[r2SCAN meta-GGA] ScVPd14 (P4/mmm, No. 123): unit cell volume = 240.2 Å³, number of formula units Z = 1
[r2SCAN meta-GGA] Ag2Pd3Zn (P4/mmm, No. 123): cell volume V = 92.08 Å³, number of atoms in the cell = 6